| Crystal | Symmetry | System | Theory | Remark | Result |
|---|---|---|---|---|---|
| Ag3(SeO4)F | P-43m, No. 215 | - | r2SCAN | signs depend on the cell's orientation | electronic contribution to the Pockels coefficient r41 2.31 pm/V |
| Ba2SrIn2As4 | C2/m, No. 12 | - | HSE06 | - | clamped-ion dielectric permittivity ε(∞) 10.0; refractive index 3.17; optical birefringence 0.358; normal-incidence reflectance below the band gap 0.270; electronic part of the polarisability (αel) 48.1 Å³ per formula unit |
| allochalcoselite (PbCu6O2(SeO3)2Cl5) | - | - | r2SCAN+rVV10 shifted to the HSE06 gap | - | refractive index extrapolated to infinite wavelength 2.02; clamped-ion dielectric permittivity ε(∞) 4.08; refractive index at a wavelength of 589 nm 2.14; static electronic birefringence 0.154; birefringence at a wavelength of 589 nm 0.228; direct optical absorption onset E_onset at 1 μm⁻¹ 2.44 eV |
| TaN(10-10) [P-62m]/orthorhombic ScAlN2(100) [wurtzite (11-20)] stack | - | - | r2SCAN+rVV10 | - | shortest interatomic distance across the interface 2.08 Å; interface dipole (ID) 0.39 eV |
| Ti3Ni3Ge2Si | Imm2, No. 44 | - | r2SCAN | - | average volume per atom 14.6 Å³/atom |
| Ag2CdSnSe3S | Cm, No. 8 | - | r2SCAN+SOC | The undoped crystal's own electrons and holes change the coefficient by 10 μV/K or more up to 10¹⁹ per cm³ at 600 K and up to 10²⁰ at 900 K, and the second set's often at heavier doping and lower temperature too. Those values, of which some even have their sign reversed, hang on the gap, and on giving electrons and holes the same relaxation time. r2SCAN usually makes a gap too narrow. HSE06 gives these bands a gap of 0.81 eV | intrinsic S(300 K) along the σ_max axis -216 uV/K; intrinsic S(600 K) along the σ_max axis -112 uV/K; intrinsic S(900 K) along the σ_max axis -69 uV/K; intrinsic S at room temperature along the principal axis with the second-largest σ -439 uV/K; intrinsic S at T = 600 K along the principal axis with the second-largest σ -216 uV/K; intrinsic S at T = 900 K along the principal axis with the second-largest σ -146 uV/K |
| face-centered cubic Ni | - | arsenic at a substitutional site, 1 in every 27 substituted | PBEsol+DMFT | - | largest persistent d-electron local moment in the paramagnet 0.309 μB; maximum short-time (τ = 0) d-shell moment 1.042 μB |
| EuZrSb2 | R-3m | - | r2SCAN+rVV10 | - | N(EF) including spin-orbit coupling 0.62 per eV per atom |
| Na2LiAs | P63/mmc, No. 194 | - | WC | - | calculated band gap 0.46 eV |
| FeCu2Ga4 | I4/mmm, No. 139 | - | PET-OMat-S (machine-learned potential) | - | lowest zone-center optical phonon frequency (negative if imaginary) 62.31 cm-1 |
| SrAgScTe3 | C2/m, No. 12 | - | r2SCAN+rVV10 | - | electron mass parallel to the b-axis 0.37 m0; electron effective mass along [001] 0.39 m0; me* (⊥ bc) 1.1 m0 |
| wurtzite GaSb | P63mc | holes | HSE06+SOC | - | Seebeck coefficient (1e+18 cm⁻³ doping, 900 K) 33 uV/K; Seebeck coefficient (1e+19 cm⁻³ doping, 900 K) 307 uV/K; Seebeck coefficient (1e+20 cm⁻³ doping, 900 K) 161 uV/K |